Sr2Y3Te6 (space group C2/m) | r²SCAN+rVV10 | E_form: -1.77 eV atom⁻¹
ZrSbS4 (space group C2/m) | r²SCAN+rVV10 | elastic tensor component C46: -17.8 GPa
LaPt2Al2 (space group P4/mmm), on the lattice of LaPt2Zn2 | MS2 | DOS near EF (about ±0.2 eV): 0.596 states/eV per atom
Ti2O(PO4)2 (space group P-1), interstitial hydrogen | r²SCAN with HSE06 band edges | ZPL position for hole capture by a center of charge 0: 3.49 eV | Franck–Condon shift for hole capture at charge 0: 0.94 eV | mean phonon energy ħω for hole capture at q = 0: 107 meV | lower bound on the Huang–Rhys factor S for hole capture in charge state 0: 8.7 | classical barrier for nonradiative hole capture in charge state 0: 1.73 eV | emission maximum assuming radiative hole capture by a center of charge 0: 2.55 eV
MgHg6Te7 (space group R3m), +1.6% uniaxial strain along [0001], other dimensions held | DFT (PBEsol) | lowest Γ-point phonon frequency excluding acoustic modes (imaginary reported as negative): 13.16 1/cm
rhombohedral diantimony tritelluride (space group R-3m) | DFT (r2SCAN) | total magnetic moment per atom: 0.00 Bohr magnetons per atom
TiAuAl (space group P63/mmc), +1.5% biaxial strain in the (10-10) plane | DFT (PBEsol) | mean atomic volume: 16.2 A^3/atom
Tl3Dy3PaS8 (space group R-3m) | r²SCAN+rVV10 | minimum Dy–S interatomic distance: 2.74 angstrom | minimum Pa–S interatomic distance: 2.74 angstrom | minimum Tl–S interatomic distance: 3.22 angstrom
Y4CN (space group Imma), (101) surface, ending in half a plane of N over 3 Y | DFT (r2SCAN) | direction-averaged surface stress (tensile positive): 0.1 N/m
Sc3Mn4Ge4 (space group Immm) | DFT (r2SCAN) | theoretical energy band gap: 0.00 eV
AlCrV2O6 (space group R3) | r²SCAN+U | bulk modulus divided by modulus of rigidity: 2.47 | longitudinal speed of sound: 8.67 km s⁻¹ | shear wave velocity: 4.44 km s⁻¹ | vm: 4.98 km s⁻¹ | characteristic Debye temperature Θ: 697 K | minimum lattice thermal conductivity κ_min: 2.2 W/m·K
BaZn3Ga2 (space group C2/m) | DFT (r2SCAN) | ρλ product along the least favorable axis: 32.7 ×10⁻¹⁶ Ω m²
W2Rh (space group I4/mmm) | DFT (r2SCAN) | DOS(EF) (with SOC): 0.36 per eV per atom | binding energy per atom relative to free atoms (SOC included): 6.83 eV atom⁻¹
BaAgGaGe2 (space group I-4m2), zinc atom occupying a gallium lattice site, 1 in 5 | DFT (PBEsol) | energy of substitution: -0.05 eV
MgHgZn2S4 (space group I-42m) | DFT (r2SCAN) | effective mass of electrons in the (001) plane: 0.22 m₀ | effective mass of electrons along the crystallographic c axis: 0.23 m₀
Y4SiGeS2 (space group I-4m2), (100) face, 5.6 Å film | DFT (r2SCAN) | DOS near EF (about ±0.2 eV): 0.050 states/eV per atom